First-principles data

Zn2ZrTiN4 (Pm, #6)
functional: HSE06+D3
unit cell volume: 88.88 Å³
number of formula units Z: 1

CaMgTl2 (Fm-3m, #225)
functional: DFT-r2SCAN
unit cell volume: 415.2 Å³
number of atoms in the cell: 16
volume per atom: 25.95 Å³

GaAlAs2 (P3m1, #156)
functional: MACE-MPA-0 (machine-learned potential)
unit cell volume: 94.54 Å³
number of formula units Z: 1

KTlO2 (R3m)
functional: PET-OMAD-S (machine-learned potential)
unit cell volume (hexagonal axes): 189.0 Å³
number of atoms in the cell: 12

BaFeF4 (Cmc21, #36)
functional: HSE06+D3
unit cell volume: 361.4 Å³
number of formula units Z: 4

delafossite AgInO2 (R-3m, #166)
functional: BLYP
unit cell volume (hexagonal axes, 12 atoms): 192.0 Å³

Mo2IrCo5 (Amm2, #38)
functional: PET-OMat-S (machine-learned potential)
unit cell volume (16 atoms): 193.8 Å³

Ca9In4 (I4/m, #87)
functional: DFT-PBEsol
unit cell volume (26 atoms): 826.1 Å³

ordered MoS0.25Se1.75 (Pm, #6)
functional: PBE+D3(BJ)
unit cell volume (12 atoms): 233.2 Å³

TiV3O6 (R3, #146)
functional: PET-OMat-S (machine-learned potential)
unit cell volume (hexagonal axes): 324.3 Å³
number of atoms in the cell: 30

CrNi4Au3 (I4/mmm, #139)
functional: DFT-PBEsol
unit cell volume (Z = 2): 209.6 Å³

RhPt2Al4 (C2/m, #12)
functional: SG4
unit cell volume: 209.5 Å³
number of atoms in the cell: 14
volume per atom: 14.96 Å³

Ta4InGeC2 (P-6m2, #187)
functional: DFT-r2SCAN
unit cell volume (8 atoms): 118.8 Å³
volume per atom: 14.85 Å³

Al4SiC4 (P63mc, #186)
functional: DFT-r2SCAN
unit cell volume: 201.6 Å³
number of formula units Z: 2
volume per atom: 11.20 Å³

Cs2ScTiO3N (P21/m, #11)
functional: r2SCAN+rVV10
unit cell volume (Z = 2): 290.2 Å³

Mn8Co10NiPd (I4/mmm, #139)
functional: PET-OMat-S (machine-learned potential)
unit cell volume: 467.6 Å³
number of formula units Z: 2

OsGa2As6 (P-1)
functional: DFT-r2SCAN
unit cell volume (9 atoms): 181.9 Å³

Ca3Ga2O6 (R-3c)
functional: SevenNet-0+D3(BJ) (machine-learned potential)
unit cell volume (hexagonal axes): 904.1 Å³
number of formula units Z: 6
volume per atom: 13.70 Å³

BaEu2ZnO5 (Pnma, #62)
functional: BLYP
unit cell volume (Z = 4): 556.9 Å³

RaLaCuO2(BO3) (P4bm, #100)
functional: r2SCAN+U
unit cell volume (Z = 2): 241.2 Å³
volume per atom: 13.40 Å³

ordered PbSnS1.5Se0.5 (Cm, #8)
functional: DFT-HSE06
unit cell volume: 421.3 Å³
number of atoms in the cell: 16
volume per atom: 26.33 Å³

LiF (Fm-3m, #225)
functional: HSE06+D3
unit cell volume (Z = 4): 61.04 Å³
volume per atom: 7.630 Å³

ferruccite (NaBF4) (Cmcm, #63)
functional: DFT-PBEsol
unit cell volume: 291.9 Å³
number of atoms in the cell: 24

TiCoZn (Cmcm)
functional: DFT-PBEsol
unit cell volume: 156.4 Å³
number of atoms in the cell: 12
volume per atom: 13.03 Å³

Co3Be2P (P-3m1, #164)
functional: DFT-PBE
unit cell volume (6 atoms): 54.78 Å³

Na3Ni5O10Br2 (P1, #1)
functional: r2SCAN+rVV10
unit cell volume (Z = 1): 285.2 Å³

Ti7In3 (C2/m)
functional: DFT-r2SCAN
unit cell volume (Z = 2): 370.4 Å³
volume per atom: 18.52 Å³

Ca2PdNiZn (Imm2, #44)
functional: r2SCAN+rVV10
unit cell volume (Z = 2): 198.0 Å³
volume per atom: 19.80 Å³

La3Cu2AmO8 (P4mm, #99)
functional: DFT-r2SCAN
unit cell volume: 195.3 Å³
number of atoms in the cell: 14

Ca3Si5 (P-62m, #189)
functional: mBEEF
unit cell volume (Z = 1): 181.3 Å³

Cr2AlAs (P21, #4)
functional: DFT-PBEsol
unit cell volume (8 atoms): 104.3 Å³

NiMnTeO6 (P42nm, #102)
functional: DFT-HSE06
unit cell volume (Z = 2): 182.9 Å³
volume per atom: 10.16 Å³